Calculated properties

[r2SCAN] Ba₂(O₂)F₂ [C2/m]: conventional cell volume (12 atoms) = 216.2 Å³, volume per atom = 18.02 Å³
[LAK] Hf₅VC₆ [C2/m]: conventional cell volume = 290.0 Å³, number of formula units Z = 2
[PBEsol] Hg₂SiTe₄ [C2]: conventional cell volume = 440.2 Å³, number of atoms in the cell = 14
[TM] Ta₂WMoC₄ [Pmm2]: conventional cell volume = 86.85 Å³, number of formula units Z = 1
[LDA] CsCl₃ [R-3m]: conventional cell volume (hexagonal axes) = 335.8 Å³, number of formula units Z = 3, volume per atom = 27.99 Å³
[r2SCAN+D3(BJ)] Sc4Zn3CdSn4 [Imm2]: conventional cell volume = 481.1 Å³, number of formula units Z = 2
[LDA] cubic perovskite KCdF₃: conventional cell volume (5 atoms) = 79.36 Å³
[r2SCAN] TlNdP₄O₁₂ [P2₁/c]: conventional cell volume = 1007 Å³, number of atoms in the cell = 72
[r2SCAN] Cu2GeS3 [P31m]: conventional cell volume = 221.9 Å³, number of formula units Z = 2
[MACE-MPA-0 (machine-learned potential)] ordered Si₀.₅Ge₀.₅O₂ [P1]: conventional cell volume (12 atoms) = 225.3 Å³
[r2SCAN] LaMg₂Ru [Pnma]: conventional cell volume (16 atoms) = 376.2 Å³
[SCAN] Rh2CuAl [Fm-3m]: conventional cell volume = 203.9 Å³, number of atoms in the cell = 16, volume per atom = 12.75 Å³
[r2SCAN] Ti2MnIr2PdIn2 [P-4m2]: conventional cell volume = 124.0 Å³, number of atoms in the cell = 8
[PBEsol] AgAl3Bi2Te2 [P-4m2]: conventional cell volume = 247.9 Å³, number of atoms in the cell = 8, volume per atom = 30.99 Å³
[LDA] ordered Ta₀.₅Nb₀.₅N [P-6m2]: conventional cell volume = 41.59 Å³, number of atoms in the cell = 4
[r2SCAN] BaPdBr₆ [R-3]: conventional cell volume (hexagonal axes) = 729.6 Å³, number of formula units Z = 3, volume per atom = 30.40 Å³